First-principles data

Calculations on orthorhombic LaZn in Pnma with DFT-r2SCAN yield a volume of the unit cell of 210.7 Å³ and a number of formula units Z of 4.
Calculations on rhombohedral lanthanum lutetium oxide (LaLuO3) in R-3c with PW91 yield a volume of the unit cell (hexagonal axes) of 453.6 Å³ and a number of formula units Z of 6.
With SevenNet-l3i5+D3(BJ) (machine-learned potential), we obtain for rhombohedral RbLiTaNbO6 in R3m a volume of the unit cell (hexagonal axes, 30 atoms) of 395.2 Å³.
With DFT-r2SCAN, we obtain for trigonal Hf9Si8N16 in P31m a volume of the unit cell (66 atoms) of 823.0 Å³.
Calculations on KMg2BO3Cl2 in R32 with MS-B86bl yield a volume of the unit cell (hexagonal axes, Z = 3) of 614.2 Å³.
Calculations on trigonal Ce2Lu10Pt3Al2Sn7O42 in P-3m1 with DFT-r2SCAN yield a volume of the unit cell (66 atoms) of 795.3 Å³ and a volume per atom of 12.05 Å³.
Calculations on tetragonal Ag2CuSbS4 in I-4 with optB88-vdW yield a volume of the unit cell of 366.6 Å³ and a number of atoms in the cell of 16.
Calculations on WMo2S5Te in Cm with r²SCAN+D3(BJ) yield a volume of the unit cell (Z = 2) of 348.5 Å³.
Calculations on Sn2Pb2Se3Te in P4/mmm with SevenNet-0 (machine-learned potential) yield a volume of the unit cell of 243.6 Å³ and a number of formula units Z of 1.
Calculations on monoclinic SnGeSb8Se14 in P2/m with rev-vdW-DF2 yield a volume of the unit cell of 638.2 Å³, a number of formula units Z of 1 and a volume per atom of 26.59 Å³.
Calculations on Hg3ZnSe2Te2 in Pm with DFT-PBEsol yield a volume of the unit cell of 240.3 Å³ and a number of formula units Z of 1.
Calculations on tetragonal Co8Al3B in P422 with DFT-PBEsol yield a volume of the unit cell of 131.4 Å³ and a number of atoms in the cell of 12.
Calculations on orthorhombic BaMgS2 in Cmcm with DFT-HSE06 yield a volume of the unit cell of 420.0 Å³ and a number of formula units Z of 4.
Calculations on triclinic C14H14CuN4O8 in P-1 with r²SCAN+rVV10 yield a volume of the unit cell (41 atoms) of 358.8 Å³.
With vdW-DF2, we obtain for wurtz-stannite copper zinc germanium selenide a volume of the unit cell of 400.1 Å³ and a number of formula units Z of 2.
Calculations on rhombohedral InCu3O2 in R-3m with DFT-PBEsol yield a volume of the unit cell (hexagonal axes, Z = 3) of 277.0 Å³ and a volume per atom of 15.39 Å³.
Calculations on tetragonal Cs2CuAuBr6 in I4/mmm with r²SCAN+rVV10 yield a volume of the unit cell (Z = 2) of 627.4 Å³ and a volume per atom of 31.37 Å³.
With MACE-MPA-0 (machine-learned potential), we obtain for Nb2SC MAX phase in P63/mmc a volume of the unit cell (Z = 2) of 111.2 Å³.
Calculations on orthorhombic ZnTaNbO6 in P2_12_12 with DFT-r2SCAN yield a volume of the unit cell (Z = 4) of 409.3 Å³.
With DFT-HSE06, we obtain for cubic barium stannate a volume of the unit cell (Z = 1) of 70.01 Å³.
Calculations on tetragonal B2TeSe4 in I4/m with r²SCAN+rVV10 yield a volume of the unit cell (Z = 2) of 300.7 Å³.
With DFT-HSE06, we obtain for hexagonal Zr2CoSi3 in P6_3/mmc a volume of the unit cell (12 atoms) of 172.2 Å³.
Calculations on tetragonal AuCu2Zn in I-4m2 with DFT-PBEsol yield a volume of the unit cell (Z = 2) of 106.5 Å³ and a volume per atom of 13.31 Å³.
Calculations on orthorhombic In2Al2PSb3 in Pmm2 with PET-OMat-S (machine-learned potential) yield a volume of the unit cell of 243.9 Å³ and a number of formula units Z of 1.
Calculations on orthorhombic TiMoPt2 in Pmma with DFT-r2SCAN yield a volume of the unit cell of 121.8 Å³ and a number of atoms in the cell of 8.
Calculations on BaHfN2 in P4/nmm with PET-OMAD-S (machine-learned potential) yield a volume of the unit cell (Z = 2) of 140.4 Å³.
Calculations on monoclinic S5O8Cl6 in C2 with r²SCAN+D4 yield a volume of the unit cell (Z = 2) of 779.0 Å³.
With r²SCAN+rVV10, we obtain for monoclinic TiPt3Sb5 in P2_1 a volume of the unit cell of 1628 Å³ and a number of formula units Z of 8.
With DFT-r2SCAN, we obtain for cubic Pd2Pt3Se5 in P-43m a volume of the unit cell of 1193 Å³ and a number of formula units Z of 6.
Calculations on tetragonal TaNb4Ga3 in I4/mcm with PET-OMAD-S (machine-learned potential) yield a volume of the unit cell (Z = 4) of 527.2 Å³ and a volume per atom of 16.47 Å³.
With r²SCAN-L, we obtain for hexagonal barium disilicide (BaSi2) in P6_3/mmc a volume of the unit cell (Z = 2) of 150.7 Å³ and a volume per atom of 25.12 Å³.
With DFT-r2SCAN, we obtain for Th3Pd5-type Er3Si5 a volume of the unit cell (8 atoms) of 152.1 Å³.